Calculated properties

DFT-PBEsol run on 4H-Ge (#194) finished: cell volume = 182.3 Å³, number of atoms in the cell = 8
PET-MAD-S 1.6 (machine-learned potential) run on MgSc3Ru2 (#123) finished: cell volume = 113.7 Å³, number of formula units Z = 1
MACE-MPA-0 (machine-learned potential) run on LaInSc2O6 (#146) finished: cell volume (hexagonal axes, 30 atoms) = 437.6 Å³, volume per atom = 14.59 Å³
PET-OMat-S (machine-learned potential) run on SnCu2Sb (P-6m2) finished: cell volume = 77.93 Å³, number of atoms in the cell = 4, volume per atom = 19.48 Å³
DFT (r2SCAN) run on ordered Sn0.375Si0.625 (#8) finished: cell volume = 402.4 Å³, number of atoms in the cell = 16
DFT (r2SCAN) run on Ru3Sn2Si (#65) finished: cell volume (Z = 2) = 182.5 Å³, volume per atom = 15.21 Å³
SevenNet-0+D3(BJ) (machine-learned potential) run on ZnSe (#160) finished: cell volume (hexagonal axes, Z = 15) = 682.6 Å³, volume per atom = 22.75 Å³
DFT-PBEsol run on Sc4TiSb5 (#139) finished: cell volume (Z = 2) = 473.7 Å³
r2SCAN-L run on InLaYAl (F-43m) finished: cell volume (16 atoms) = 431.6 Å³
DFT-PBEsol run on Pb2RuSnO6 (#123) finished: cell volume = 128.3 Å³, number of formula units Z = 1
EAM (force field) run on Mo3Co3Al2 (#155) finished: cell volume (hexagonal axes) = 355.2 Å³, number of atoms in the cell = 24
DFT (r2SCAN) run on CsTl3Se2 (C2/m) finished: cell volume = 875.3 Å³, number of atoms in the cell = 24
revPBE run on VAl2 (P6/mmm) finished: cell volume (Z = 1) = 45.22 Å³
r2SCAN+U run on CdGaMoO4 (R3m) finished: cell volume (hexagonal axes, Z = 3) = 262.1 Å³
r2SCAN+U run on RaMnO3 (#194) finished: cell volume = 144.8 Å³, number of atoms in the cell = 10, volume per atom = 14.48 Å³
DFT-PBE run on Cd2HgTe3 (#20) finished: cell volume = 874.7 Å³, number of atoms in the cell = 24
r2SCAN+rVV10 run on Ti3MoSe8 (P-3m1) finished: cell volume = 259.7 Å³, number of formula units Z = 1, volume per atom = 21.64 Å³
DFT (r2SCAN) run on La6PdZn5 (#65) finished: cell volume (24 atoms) = 627.8 Å³
DFT-PBEsol run on FeCoB (#69) finished: cell volume (24 atoms) = 204.4 Å³, volume per atom = 8.518 Å³
r2SCAN+rVV10 run on FePtF6 (#148) finished: cell volume (hexagonal axes, 24 atoms) = 293.7 Å³
vdW-DF2 run on Y2Ta2O9 (C2/m) finished: cell volume = 379.9 Å³, number of atoms in the cell = 26
rVV10 run on InTe (Fm-3m) finished: cell volume = 256.0 Å³, number of atoms in the cell = 8, volume per atom = 32.00 Å³
DFT (r2SCAN) run on BaIn6Sn2 (#123) finished: cell volume (Z = 1) = 266.1 Å³
DFT-PBEsol run on RuCoNiGe6 (#44) finished: cell volume (18 atoms) = 277.5 Å³